Calculated properties

Task: estimate the r2SCAN+rVV10 result for tetragonal MoO2(100) on tetragonal BaO2(110).
Answer: shortest distance across 2.85 Å and interface dipole 2.91 eV

Q: What does r2SCAN+rVV10 shifted to the HSE06 gap give for PuICl2 in Cmcm, #63?
A: The computed onset above band gap is 0.00 eV, the onset of direct absorption at 10 per μm is 2.77 eV, the direct absorption at 589 nm is 0.00 per μm and the efficiency of an ideal solar cell 0.5 μm thick by direct absorption is 13.7 %.

Q: What does DFT (r2SCAN) give for La8CoNi2 in C2/m, #12?
A: The log moment slope with log volume is 6.05 and the hydrostatic bulk modulus is 24.6 GPa.

Task: estimate the TM result for Rb2AcYTe3S in Pm.
Answer: volume 37.1 Å³/atom